Compound, Space group, Theory, Result
Sc2NbCu, P4/mmm, DFT (r2SCAN), scandium 3d occupation number per atom 1.9; DOS-weighted average of E − EF over occupied Sc 3d states -1.55 eV; niobium 4d occupation number per atom 4.4; DOS-weighted average of E − EF over occupied Nb 4d states -1.35 eV; copper 3d occupation number per atom 9.7; DOS-weighted average of E − EF over occupied Cu 3d states -3.37 eV
YIrIn, #189, DFT (r2SCAN), yttrium 4d occupation number per atom 2.0; DOS-weighted average of E − EF over occupied Y 4d states -2.60 eV; iridium 5d occupation number per atom 8.2; DOS-weighted average of E − EF over occupied Ir 5d states -2.33 eV; indium 5s occupation number per atom 1.1; DOS-weighted average of E − EF over occupied In 5s states -6.12 eV
Co2Mn3Cr(PO4)6, #1, r2SCAN+U, "phosphorus 3p occupation number per atom 1.0; phosphorus 3p band centre (filled states only, valence band top at zero) -6.15 eV; oxygen 2p occupation number per atom 5.0; oxygen 2p band centre (filled states only, valence band top at zero) -3.98 eV"
Tl5InI6, #12, r2SCAN+rVV10, "iodine 5p occupation number per atom 5.2; iodine 5p band centre (filled states only, valence band top at zero) -2.09 eV"
BaMgAg2Zn, #44, DFT (r2SCAN), barium 5p occupation number per atom 6.0; DOS-weighted average of E − EF over occupied Ba 5p states -13.88 eV; silver 4d occupation number per atom 9.9; DOS-weighted average of E − EF over occupied Ag 4d states -5.00 eV; zinc 3d occupation number per atom 10; DOS-weighted average of E − EF over occupied Zn 3d states -7.45 eV
BaCuV2O7, #62, r2SCAN+U, "barium 5p occupation number per atom 5.9; barium 5p band centre (filled states only, valence band top at zero) -10.42 eV; copper 3d occupation number per atom 9.1; copper 3d band centre (filled states only, valence band top at zero) -3.13 eV; vanadium 3d occupation number per atom 2.9; vanadium 3d band centre (filled states only, valence band top at zero) -3.27 eV"
Ca2NiPaO6, C2/m, r2SCAN+U, "oxygen 2p occupation number per atom 4.9; oxygen 2p band centre (filled states only, valence band top at zero) -2.41 eV"
PdCuIn4, #97, DFT (r2SCAN), palladium 4d occupation number per atom 9.3; DOS-weighted average of E − EF over occupied Pd 4d states -3.56 eV; copper 3d occupation number per atom 9.7; DOS-weighted average of E − EF over occupied Cu 3d states -3.27 eV; indium 5s occupation number per atom 1.2; DOS-weighted average of E − EF over occupied In 5s states -5.10 eV
BaFe2AmO5, #123, r2SCAN+U, americium 5f occupation number per atom 6.3; DOS-weighted average of E − EF over occupied Am 5f states -1.27 eV; oxygen 2p occupation number per atom 5.1; DOS-weighted average of E − EF over occupied O 2p states -4.46 eV
C14H18Cl2HgN2, P-4b2, r2SCAN+rVV10, "nitrogen 2p occupation number per atom 3.4; nitrogen 2p band centre (filled states only, valence band top at zero) -4.63 eV; hydrogen 1s occupation number per atom 0.7; hydrogen 1s band centre (filled states only, valence band top at zero) -5.33 eV; mercury 5d occupation number per atom 9.9; mercury 5d band centre (filled states only, valence band top at zero) -5.06 eV"
MoRh2Cu, #139, DFT (r2SCAN), molybdenum 4d occupation number per atom 5.1; DOS-weighted average of E − EF over occupied Mo 4d states -3.24 eV; rhodium 4d occupation number per atom 8.2; DOS-weighted average of E − EF over occupied Rh 4d states -3.09 eV; copper 3d occupation number per atom 9.6; DOS-weighted average of E − EF over occupied Cu 3d states -3.10 eV
Ca2NiRh3Sb4, #115, DFT (r2SCAN), nickel 3d occupation number per atom 9.0; DOS-weighted average of E − EF over occupied Ni 3d states -1.70 eV; rhodium 4d occupation number per atom 8.6; DOS-weighted average of E − EF over occupied Rh 4d states -2.70 eV; antimony 5s occupation number per atom 1.6; DOS-weighted average of E − EF over occupied Sb 5s states -10.18 eV
Ni5RhCu2, #71, DFT (r2SCAN), nickel 3d occupation number per atom 8.8; DOS-weighted average of E − EF over occupied Ni 3d states -1.98 eV; rhodium 4d occupation number per atom 8.4; DOS-weighted average of E − EF over occupied Rh 4d states -3.11 eV; copper 3d occupation number per atom 9.7; DOS-weighted average of E − EF over occupied Cu 3d states -2.91 eV
ScVIr2Sb2, #31, DFT (r2SCAN), "scandium 3d occupation number per atom 1.9; scandium 3d band centre (filled states only, valence band top at zero) -2.19 eV; vanadium 3d occupation number per atom 3.8; vanadium 3d band centre (filled states only, valence band top at zero) -2.03 eV; iridium 5d occupation number per atom 8.1; iridium 5d band centre (filled states only, valence band top at zero) -3.22 eV"
C14H15NO4, #15, r2SCAN+rVV10, "nitrogen 2p occupation number per atom 4.2; nitrogen 2p band centre (filled states only, valence band top at zero) -7.01 eV"
Ba2MgZn3In4, #115, DFT (r2SCAN), barium 5p occupation number per atom 6.0; DOS-weighted average of E − EF over occupied Ba 5p states -13.61 eV; zinc 3d occupation number per atom 10; DOS-weighted average of E − EF over occupied Zn 3d states -7.26 eV; indium 5s occupation number per atom 1.5; DOS-weighted average of E − EF over occupied In 5s states -5.30 eV